Calculated properties

Ta4Nb5W in Amm2 by r2SCAN+SOC (remark: doubtful: it includes the strain energy of another functional's geometry) -> formation energy referenced to the I4/mmm phases of Ta2W3 and Ta2Nb3 9.22 meV/atom